Calculated properties

tetragonal RuNbN (P4/nmm) was studied in DFT-PBE, where its mean density of states in a window of roughly ±0.2 eV centred on E_F equals 0.773 states/eV per atom.

Ti2RuCu (P4/mmm) was studied in DFT (LDA) (remark: without LO-TO splitting), where its ω_max(Γ) equals 328 cm-1.

Within DFT-r2SCAN, Ba2SiO4 (P-3m1) is found to have a formation energy per atom of -3.17 eV/atom. When Ba2SiO4 (Pnma) is measured, the formation enthalpy is -2284.9 kJ/mol, or -3.383 eV/atom (298 K).

Within r²SCAN+D4, averaged at 300 K, orthorhombic CuHgSeBr (Pmma) is found to have an average effective mass of holes of 2.14 m0.

In2GaN3 (P-3m1) was studied in DFT-PBEsol, where its theoretical density equals 8.206 g/cm3, its average nearest-neighbor distance equals 2.234 Å, its a-axis length equals 3.189 Å, its lattice constant c equals 7.842 Å and its average of the 6 shortest interatomic distances from the Ga site equals 2.176 Å.

Within DFT-PBEsol, tetragonal MgBeSi (P4/nmm) is found to have an intrinsic resistivity at 300 K of 34.3 uOhm cm.

Within r²SCAN+D4, monoclinic ZrTe4Cl4 (Cm) is found to have a formation energy per atom of -1.05 eV/atom.

Within r²SCAN+rVV10, orthorhombic WOBr3 (Immm) is found to have a formation energy per atom of -1.08 eV/atom. In experiments on WOBr3 (phase not stated), the formation enthalpy is -527 kJ/mol (single crystal).